Simulation summary

PBEsol predicts that Co2PdNi3 (P3m1) has a V/N of 11.2 Å³/atom. r2SCAN predicts that AlAsO4 (Cmmm, orthorhombic) has a conduction-band density-of-states effective mass of 0.35 m_0, an electron effective density of states (Nc) at 300 K of 5.2e+18 cm⁻³, a gap to the next-higher conduction band of 3.55 eV, a valence-band hole effective mass of 1.4 m_0, a valence band DOS mass of 1.4 m_0 and a NV (300 K) of 4e+19 cm⁻³. r2SCAN+U gives LaCrO4 (I4_1/amd, tetragonal) an effective mass of electrons of 3.80 m_0. r2SCAN+rVV10 with HSE06 band edges predicts that Zr3GeO8(101) (I-42m) covered by SnS2(0001) (P-3m1) has a valence band offset Ev(SnS2) − Ev(Zr3GeO8) of -0.24 eV and a conduction band offset Ec(SnS2) − Ec(Zr3GeO8) of -3.67 eV. DD-r2SCANH predicts that B2AsP (P-4m2) has a calculated min. direct gap of 1.556 eV. r2SCAN+U+rVV10 predicts that Tl2AgCrBr6 (P21/c) has a formation energy from the elements of -0.86 eV atom⁻¹. r2SCAN predicts that In3GaBSb5 (R3m, rhombohedral) has a density of states within about 0.2 eV of the Fermi energy of 0.068 states/eV per atom. r2SCAN gives the (131) face of Nb2B3 (Cmcm, orthorhombic) (outermost layer B, subsurface B and Nb) a tensile surface stress τ averaged over in-plane directions of 4.1 N/m. r2SCAN+rVV10 predicts that La2BiAs3 (Imm2, orthorhombic) has a splitting of the top two valence bands of 0.05 eV. r2SCAN gives YScNb3C4 (Cm) (+2.4% biaxial strain in the (001) plane) a density of states within about 0.2 eV of the Fermi energy of 0.346 states/eV per atom, an elastic strain energy of 20.37 meV per atom and a mean in-plane stress (negative in compression) of 9.557 GPa. r2SCAN+rVV10 gives Ag3CuIn4Te8 (P-4, tetragonal) (temperature: 300 K) a phonon frequency at which cumulative κ_lat reaches 50% of the total of 18 cm⁻¹ and a phonon frequency at which cumulative κ_lat reaches 90% of the total of 66 cm⁻¹. r2SCAN gives Rb3RhF6 (C2/m) a formation energy from the elements of -2.60 eV atom⁻¹.